Mo2S2SeTe (space group P3m1) by PBE+D3(BJ) => volume of the unit cell 116.0 Å³, number of formula units Z 1